Simulation summary

r2SCAN+rVV10 gives SrYAlSe4 (space group P21/m, #11) a mean Bader basin volume V_Bader of Sr of 19.7 Å3, a mean Bader basin volume V_Bader of Y of 15.8 Å3, a mean Bader basin volume V_Bader of Al of 5.5 Å3 and a mean Bader basin volume V_Bader of Se of 35.8 Å3.
DFT-r2SCAN gives V6IrGa (space group Amm2, #38) a mean Bader basin volume V_Bader of V of 11.5 Å3, a mean Bader basin volume V_Bader of Ir of 22.3 Å3 and a mean Bader basin volume V_Bader of Ga of 15.8 Å3.
DFT-r2SCAN gives ZrMn4P2 (space group P42/mnm, #136) a mean Bader basin volume V_Bader of Zr of 13.7 Å3, a mean Bader basin volume V_Bader of Mn of 11.1 Å3 and a mean Bader basin volume V_Bader of P of 17.0 Å3.
r2SCAN+U gives MgNiTi2O6 (space group R3, #146) a mean Bader basin volume V_Bader of Mg of 4.7 Å3, a mean Bader basin volume V_Bader of Ni of 8.9 Å3, a mean Bader basin volume V_Bader of Ti of 6.9 Å3 and a mean Bader basin volume V_Bader of O of 12.4 Å3.
r2SCAN+rVV10 gives Cs3K3SrI8 (space group R-3m, #166) a mean Bader basin volume V_Bader of Cs of 41.1 Å3, a mean Bader basin volume V_Bader of K of 23.4 Å3, a mean Bader basin volume V_Bader of Sr of 20.7 Å3 and a mean Bader basin volume V_Bader of I of 60.9 Å3.
DFT-r2SCAN gives Ta4Rh5Sb5 (space group I-4, #82) a mean Bader basin volume V_Bader of Ta of 15.4 Å3, a mean Bader basin volume V_Bader of Rh of 20.9 Å3 and a mean Bader basin volume V_Bader of Sb of 24.6 Å3.
DFT-r2SCAN gives La2NiAg3 (space group Pmm2, #25) a mean Bader basin volume V_Bader of La of 23.3 Å3, a mean Bader basin volume V_Bader of Ni of 19.9 Å3 and a mean Bader basin volume V_Bader of Ag of 25.0 Å3.
DFT-r2SCAN predicts that Pd2PtAu8 (space group C2/m, #12) has a mean Bader basin volume V_Bader of Pd of 15.3 Å3, a mean Bader basin volume V_Bader of Pt of 17.2 Å3 and a mean Bader basin volume V_Bader of Au of 17.1 Å3.
DFT-r2SCAN predicts that K2SmMoO4(PO4) (space group Ibca, #73) has a mean Bader basin volume V_Bader of K of 20.8 Å3, a mean Bader basin volume V_Bader of Sm of 14.5 Å3, a mean Bader basin volume V_Bader of Mo of 11.5 Å3, a mean Bader basin volume V_Bader of P of 2.8 Å3 and a mean Bader basin volume V_Bader of O of 17.5 Å3.
DFT-r2SCAN gives IrPt2Ga8 (space group C2/m) a mean Bader basin volume V_Bader of Ir of 21.1 Å3, a mean Bader basin volume V_Bader of Pt of 21.3 Å3 and a mean Bader basin volume V_Bader of Ga of 14.5 Å3.
DFT-r2SCAN gives Eu3BiO7 (space group P-1, #2) a mean Bader basin volume V_Bader of Eu of 15.3 Å3, a mean Bader basin volume V_Bader of Bi of 13.0 Å3 and a mean Bader basin volume V_Bader of O of 14.4 Å3.
r2SCAN+rVV10 gives Na2TlScBr6 (space group R3, #146) a mean Bader basin volume V_Bader of Na of 9.6 Å3, a mean Bader basin volume V_Bader of Tl of 32.6 Å3, a mean Bader basin volume V_Bader of Sc of 10.5 Å3 and a mean Bader basin volume V_Bader of Br of 40.4 Å3.
DFT-r2SCAN gives Ta4Nb4V (space group I4/mmm, #139) a mean Bader basin volume V_Bader of Ta of 19.0 Å3, a mean Bader basin volume V_Bader of Nb of 17.4 Å3 and a mean Bader basin volume V_Bader of V of 13.4 Å3.
DFT-r2SCAN gives Mn2FeRh9 (space group P4/mmm, #123) a mean Bader basin volume V_Bader of Mn of 9.8 Å3, a mean Bader basin volume V_Bader of Fe of 9.8 Å3 and a mean Bader basin volume V_Bader of Rh of 14.9 Å3.
r2SCAN+rVV10 gives Ti3Se2 (space group I4/mmm, #139) a mean Bader basin volume V_Bader of Ti of 13.6 Å3 and a mean Bader basin volume V_Bader of Se of 26.1 Å3.
DFT-r2SCAN predicts that Nb4Ru4Ir (space group I4/mmm, #139) has a mean Bader basin volume V_Bader of Nb of 14.3 Å3, a mean Bader basin volume V_Bader of Ru of 16.6 Å3 and a mean Bader basin volume V_Bader of Ir of 17.3 Å3.
DFT-r2SCAN gives Sc2MgHf2 (space group R-3m, #166) a mean Bader basin volume V_Bader of Sc of 17.8 Å3, a mean Bader basin volume V_Bader of Mg of 27.6 Å3 and a mean Bader basin volume V_Bader of Hf of 27.0 Å3.
DFT-r2SCAN gives PbLaPaO2 (space group I4mm, #107) a mean Bader basin volume V_Bader of Pb of 39.9 Å3, a mean Bader basin volume V_Bader of La of 21.1 Å3, a mean Bader basin volume V_Bader of Pa of 20.6 Å3 and a mean Bader basin volume V_Bader of O of 12.4 Å3.
r2SCAN+rVV10 gives Ba2Pt3AgBi4 (space group P-4m2) a mean Bader basin volume V_Bader of Ba of 27.0 Å3, a mean Bader basin volume V_Bader of Pt of 27.3 Å3, a mean Bader basin volume V_Bader of Ag of 22.0 Å3 and a mean Bader basin volume V_Bader of Bi of 26.8 Å3.
DFT-r2SCAN gives Bi24O33(AsO4)2 (space group P222, #16) a mean Bader basin volume V_Bader of Bi of 20.1 Å3, a mean Bader basin volume V_Bader of As of 7.7 Å3 and a mean Bader basin volume V_Bader of O of 14.4 Å3.
r2SCAN+rVV10 predicts that Y6NiBi2 (space group P-62m) has a mean Bader basin volume V_Bader of Y of 20.9 Å3, a mean Bader basin volume V_Bader of Ni of 36.0 Å3 and a mean Bader basin volume V_Bader of Bi of 43.8 Å3.
DFT-r2SCAN gives Sc2MgIr (space group P4/mmm, #123) a mean Bader basin volume V_Bader of Sc of 12.6 Å3, a mean Bader basin volume V_Bader of Mg of 20.2 Å3 and a mean Bader basin volume V_Bader of Ir of 32.2 Å3.
DFT-r2SCAN gives Y2MgIn (space group Fm-3m, #225) a mean Bader basin volume V_Bader of Y of 20.4 Å3, a mean Bader basin volume V_Bader of Mg of 21.6 Å3 and a mean Bader basin volume V_Bader of In of 44.0 Å3.
DFT-r2SCAN gives Y2Ni12Si7 (space group P-6, #174) a mean Bader basin volume V_Bader of Y of 13.7 Å3, a mean Bader basin volume V_Bader of Ni of 12.4 Å3 and a mean Bader basin volume V_Bader of Si of 12.6 Å3.